According to r2SCAN+rVV10, C3H8CaNO7P [P21] has a m<sub>e</sub>* of 4.10 m_e.
According to r2SCAN, TlLa(CO3)2 [C2/c] has a m<sub>e</sub>* of 3.90 m_e.
At the r2SCAN level, VH<sub>4</sub>O<sub>2</sub>I<sub>2</sub> [C2/m, #12] (remark: doubtful) shows a m<sub>e</sub>* of 1.27 m_e.
According to LAK, Cu2ZnSiSTe3 [Cm] has a m<sub>e</sub>* of 0.27 m_e.
According to v2-sregTM, SnGeSi<sub>2</sub>O<sub>8</sub> [C2/m, #12] has a m<sub>e</sub>* of 0.31 m_e.
According to r2SCAN-L, In<sub>3</sub>Al<sub>3</sub>As<sub>4</sub>Sb<sub>2</sub> [Cm, #8] (remark: doubtful: the gap is so narrow that the bands may be inverted) has a m<sub>e</sub>* of 0.06 m_e.
According to r2SCAN, Ca<sub>2</sub>MgTe<sub>3</sub> [Cc, #9] (remark: doubtful) has a m<sub>e</sub>* of 0.76 m_e.
At the r2SCAN+rVV10 level, Na<sub>4</sub>SrBr<sub>6</sub> [Cmcm, #63] shows a m<sub>e</sub>* of 0.34 m_e.